compound & space group & theory & result \\
\hline
Na2MgCuH5 & Cmc21 & r²SCAN shifted to the HSE06 gap & n$_a$(589 nm) 2.10; real part of the refractive index for E ∥ b at 589 nm 1.94; n (E ∥ c, λ = 589 nm) 1.91 \\
KTbCr2O8 & P212121 & r²SCAN shifted to the HSE06 gap & n$_a$(589 nm) 2.13; real part of the refractive index for E ∥ b at 589 nm 2.13; n (E ∥ c, λ = 589 nm) 2.09 \\
MnVF4 & P21/c & r²SCAN+U shifted to the HSE06 gap & n(589 nm) at 30° from c 1.54; real part of the refractive index for E ∥ b at 589 nm 1.54; 589 nm refractive index along an indicatrix axis inclined at 51° to a 1.55 \\
C$_{12}$H$_{30}$I$_4$N$_2$ & C2/m, No. 12 & r²SCAN+rVV10 shifted to the HSE06 gap & n(589 nm) at 23° from c 1.69; real part of the refractive index for E ∥ b at 589 nm 1.72; 589 nm refractive index along an indicatrix axis inclined at 12° to a 3.02 \\
K$_3$NpPb$_2$S$_6$ & C2/m, No. 12 & r²SCAN+rVV10 shifted to the HSE06 gap & n(589 nm) at 43° from c 2.50; 589 nm refractive index along an indicatrix axis inclined at 24° to a 2.70; principal refractive index at 589 nm (3° from b) 2.98 \\
Br6LiRb2Rh & P-3m1, no. 164 & r²SCAN+rVV10 shifted to the HSE06 gap & refractive index for 589 nm light polarised normal to the c axis 2.05; n (E ∥ c, λ = 589 nm) 2.02 \\
Cs2EuF5 & C2/m & r²SCAN shifted to the HSE06 gap & n(589 nm) at 57° from c 1.45; real part of the refractive index for E ∥ b at 589 nm 1.45; 589 nm refractive index along an indicatrix axis inclined at 26° to a 1.46 \\
AlH$_6$I$_3$N$_2$ & C2/m, No. 12 & r²SCAN shifted to the HSE06 gap with spin–orbit coupling & n(589 nm) at 3° from c 1.86; refractive index nearly perpendicular to (100) at a wavelength of 589 nm 2.07; real part of the refractive index for E ∥ b at 589 nm 2.08 \\